{"compound": "HfMo8Al", "space_group": "C2/m", "method": "r²SCAN", "unit cell volume [Å³]": 320.0, "number of atoms in the cell": 20, "volume per atom [Å³]": 16.00}
{"compound": "RbAc₂CuTeSe₃", "space_group": "Cmcm", "method": "r²SCAN", "unit cell volume (Z = 4) [Å³]": 1067, "volume per atom [Å³]": 33.34}
{"compound": "SrPbCl2F2", "space_group": "P4mm", "method": "HSEsol", "volume of the conventional unit cell (Z = 1) [Å³]": 116.6, "volume per atom [Å³]": 19.44}
{"compound": "AgW", "space_group": "Pm-3m", "method": "EAM (force field)", "unit cell volume (2 atoms) [Å³]": 32.97}
{"compound": "Hf₅NbC₃", "space_group": "P31m", "method": "GGA-PBEsol", "unit cell volume [Å³]": 140.2, "number of atoms in the cell": 9}
{"compound": "Tl₂SeS", "space_group": "Fmmm", "method": "r²SCAN+rVV10", "cell volume [Å³]": 867.5, "number of formula units Z": 8}
{"compound": "TlCuNpS₃", "space_group": "Cmcm", "method": "r²SCAN", "cell volume V [Å³]": 574.6, "number of atoms in the cell": 24}
{"compound": "NaPt₄Sb₂", "space_group": "R-3m", "method": "r²SCAN", "volume of the conventional unit cell (hexagonal axes) [Å³]": 419.7, "number of atoms in the cell": 21, "volume per atom [Å³]": 19.98}
{"compound": "Au3TaSe4", "space_group": "P-43m", "method": "r²SCAN+rVV10", "cell volume [Å³]": 217.6, "number of atoms in the cell": 8, "volume per atom [Å³]": 27.20}
{"compound": "GeTaCSn", "space_group": "P3m1", "method": "GGA-PBEsol", "unit-cell volume (4 atoms) [Å³]": 72.03}
{"compound": "PdO₂", "space_group": "P-3m1", "method": "rev-vdW-DF2", "unit cell volume [Å³]": 34.24, "number of atoms in the cell": 3}
{"compound": "MoCoIrGe", "space_group": "F-43m", "method": "PET-OMat-S (machine-learned potential)", "cell volume V [Å³]": 217.8, "number of atoms in the cell": 16}
{"compound": "HfCrN₂", "space_group": "P4/mmm", "method": "SevenNet-l3i5 (machine-learned potential)", "unit cell volume [Å³]": 42.34, "number of atoms in the cell": 4}
{"compound": "TiRuIrAl", "space_group": "P4mm", "method": "r²SCAN", "unit cell volume [Å³]": 55.90, "number of atoms in the cell": 4}
{"compound": "RbCuCd₃S₄", "space_group": "I-4m2", "method": "r²SCAN", "unit cell volume (Z = 2) [Å³]": 452.3}
{"compound": "BaSrMo₂O₈", "space_group": "Pm", "method": "HSE", "unit cell volume [Å³]": 201.1, "number of formula units Z": 1, "volume per atom [Å³]": 16.76}